At the PET-OMat-S (machine-learned potential) level, In2NAs (space group P-4m2) shows a cell volume V (4 atoms) of 88.53 Å³.
At the DFT-PBEsol level, Mo4SiGe (space group Pmc21) shows a volume of the conventional unit cell of 176.2 Å³ and a number of atoms in the cell of 12.